Simulation summary

[HSE] β-N₄Si₃ (No. 176), B_{Si}–Ge_{Si} complex (remark: some electrons of B_Si–Ge_Si(-3) may be the host's own): metastable (−2/−3) level relative to the valence band maximum = 4.40 eV, metastable (−2/−3) level's depth below the conduction band minimum = 1.38 eV
[HSE] C-type O₃Y₂, N_{O} defect: metastable (+1/0) level relative to the valence band maximum = 1.49 eV, metastable (+1/0) level's depth below the conduction band minimum = 4.17 eV
[r²SCAN] wurtzite AlN (No. 186), B_{Al}–Nᵢ complex (remark: the host may rearrange around B_Al–N_i(-3); B_Al–N_i(-3) may not be converged): metastable (−2/−3) level relative to the valence band maximum = 3.76 eV
[r²SCAN] hexagonal BN, Hᵢ defect: metastable (+1/0) level relative to the valence band maximum = 2.90 eV, metastable (0/−1) level relative to the valence band maximum = 2.02 eV
[PBE0] alpha-quartz SiO2 (P3221), vacancy of O next to interstitial H: metastable (+1/0) level relative to the valence band maximum = 5.58 eV, metastable (0/−1) level relative to the valence band maximum = 5.59 eV
[HSE] monoclinic HfO₂ (No. 14), S_{O} defect: metastable (+2/+1) level relative to the valence band maximum = 2.51 eV, metastable (+2/+1) level's depth below the conduction band minimum = 3.18 eV, metastable (+1/0) level relative to the valence band maximum = 1.54 eV, metastable (+1/0) level's depth below the conduction band minimum = 4.15 eV
[r²SCAN] α-Al₂O₃, C_{Al}–Ti_{Al} complex (remark: C_Al–Ti_Al(-3) has rearranged away from the named sites): metastable (−2/−3) level relative to the valence band maximum = 4.96 eV
[HSE] beta-Ga₂O₃ (No. 12), Ca_{Ga}–Gaᵢ complex: metastable (+1/0) level relative to the valence band maximum = 3.70 eV, metastable (+1/0) level's depth below the conduction band minimum = 0.48 eV
[HSE] m-O₂Zr, Cl_{O}–Y_{Zr} complex: metastable (+4/+3) level relative to the valence band maximum = 0.51 eV, metastable (+4/+3) level's depth below the conduction band minimum = 4.69 eV, metastable (+1/0) level relative to the valence band maximum = 0.57 eV, metastable (+1/0) level's depth below the conduction band minimum = 4.64 eV
[r²SCAN] ZrSiO4 (I41/amd), N on O's site: metastable (+3/+2) level relative to the valence band maximum = -0.13 eV
[r²SCAN] 4H-CSi, C_{Si}–Oᵢ complex (remark: C_Si–O_i(+1) can rearrange into a lower defect; C_Si–O_i can rearrange into a lower defect): metastable (+2/+1) level relative to the valence band maximum = -0.29 eV
[HSE] HfO₄Zr (No. 7), Al_{Hf}–La_{Hf} complex, alloy in an ordered configuration: metastable (−1/−2) level relative to the valence band maximum = 1.31 eV, metastable (−1/−2) level's depth below the conduction band minimum = 4.27 eV